{"compound": "TaMnS4", "space_group": "P2/m", "method": "r2SCAN+SOC", "theoretical maximum energy product [kJ/m³]": 28, "spin magnetization [T]": 0.37}